* Y3GaO6 (space group Cmc21), Y migration by the vacancy mechanism, charge: 3, path: the easiest that leads in all three directions: r2SCAN on a learned potential's paths 3D migration barrier 3.18 eV
* corundum-type gallium oxide, Ga diffusion via vacancies, ion charge: 3, path: the easiest that leads in all three directions: r2SCAN on a learned potential's paths 3D migration barrier 1.69 eV
* calcium orthogermanate (Ca₂GeO₄) (space group Pnma, No. 62), Ca diffusion via vacancies, ion charge: 2, path: the easiest that leads in all three directions: r2SCAN on a learned potential's paths 3D migration barrier 1.73 eV